{"compound": "monoclinic Bi2PoTe2", "space_group": "C2/m, no. 12", "system": "temperature: 300, doping: 20", "method": "r2SCAN with spin-orbit coupling", "electron m*_cond at n = 10²⁰ cm⁻³ and 300 K [mₑ]": 0.22, "conductivity effective mass at a hole concentration of 10²⁰ cm⁻³ and 300 K [mₑ]": 0.14, "p-type PF_max (300 K, τ = 10 fs) [μW/(cm K²)]": 17.6, "p-type PF_max (best axis, 300 K, τ = 10 fs) [μW/(cm K²)]": 25.8}